DFT results

1. LuTc₄Ge₂ [Cmmm]: r²SCAN electrons per atom (filled shells, Ge 4s) 1.3, band centre from the Fermi level (filled shells, Ge 4s) -9.35 eV, electrons per atom (filled shells, Ge 4p) 3.0, band centre from the Fermi level (filled shells, Ge 4p) -3.48 eV
2. Ti₂Ni₂GaBi [I4̄2d]: r²SCAN electrons per atom (filled shells, Ga 4p) 2.7, band centre from the valence band top (filled shells, Ga 4p) -2.15 eV, electrons per atom (filled shells, Bi 6s) 1.6, band centre from the valence band top (filled shells, Bi 6s) -11.79 eV, electrons per atom (filled shells, Bi 6p) 3.8, band centre from the valence band top (filled shells, Bi 6p) -3.50 eV
3. KIrV₂O₈ [C2/m]: r²SCAN electrons per atom (filled shells, O 2p) 4.8, band centre from the Fermi level (filled shells, O 2p) -3.50 eV
4. Ca2PaPuN4 [P2/m]: r²SCAN electrons per atom (filled shells, Pa 6d) 2.0, band centre from the Fermi level (filled shells, Pa 6d) -3.91 eV, electrons per atom (filled shells, Pa 5f) 1.5, band centre from the Fermi level (filled shells, Pa 5f) -2.80 eV, electrons per atom (filled shells, Pu 6d) 1.6, band centre from the Fermi level (filled shells, Pu 6d) -3.52 eV
5. Ca2HgTe4O10Cl2 [P-1]: r²SCAN electrons per atom (filled shells, Cl 3p) 5.7, band centre from the valence band top (filled shells, Cl 3p) -1.36 eV, electrons per atom (filled shells, O 2p) 5.1, band centre from the valence band top (filled shells, O 2p) -2.56 eV
6. Ba₃(Te₂O₅)(TeO₃)Br₂ [Pnma]: r²SCAN electrons per atom (filled shells, Ba 5p) 5.9, band centre from the valence band top (filled shells, Ba 5p) -10.41 eV, electrons per atom (filled shells, Te 5s) 1.3, band centre from the valence band top (filled shells, Te 5s) -7.93 eV, electrons per atom (filled shells, Te 5p) 2.0, band centre from the valence band top (filled shells, Te 5p) -3.82 eV
7. ordered W₀.₃₁₂₅Mo₀.₆₈₇₅ [Pm]: r²SCAN electrons per atom (filled shells, W 5d) 4.8, band centre from the Fermi level (filled shells, W 5d) -3.11 eV, electrons per atom (filled shells, Mo 4d) 5.2, band centre from the Fermi level (filled shells, Mo 4d) -3.03 eV
8. LuVO₄ (lutetium orthovanadate) [P4/nbm]: r²SCAN electrons per atom (filled shells, O 2p) 4.8, band centre from the valence band top (filled shells, O 2p) -2.68 eV
9. C₁₂H₉BrN₂O₂S [P1̄]: r2SCAN+rVV10 electrons per atom (filled shells, C 2p) 2.7, band centre from the valence band top (filled shells, C 2p) -5.66 eV, electrons per atom (filled shells, H 1s) 0.6, band centre from the valence band top (filled shells, H 1s) -6.94 eV, electrons per atom (filled shells, O 2p) 4.8, band centre from the valence band top (filled shells, O 2p) -4.97 eV
10. Nb₃Ni₃C [Fd3̄m]: r²SCAN electrons per atom (filled shells, Nb 4d) 4.2, band centre from the Fermi level (filled shells, Nb 4d) -2.97 eV, electrons per atom (filled shells, Ni 3d) 8.8, band centre from the Fermi level (filled shells, Ni 3d) -2.24 eV, electrons per atom (filled shells, C 2p) 3.2, band centre from the Fermi level (filled shells, C 2p) -4.54 eV
11. Ca₃Ti₂O₇ [Cmcm]: r²SCAN electrons per atom (filled shells, Ti 3d) 2.0, band centre from the valence band top (filled shells, Ti 3d) -3.08 eV, electrons per atom (filled shells, O 2p) 5.1, band centre from the valence band top (filled shells, O 2p) -1.89 eV
12. Ba₂PdAgSb₂ [P6̄m2]: r2SCAN+rVV10 electrons per atom (filled shells, Sb 5s) 1.7, band centre from the Fermi level (filled shells, Sb 5s) -8.94 eV, electrons per atom (filled shells, Sb 5p) 4.4, band centre from the Fermi level (filled shells, Sb 5p) -1.83 eV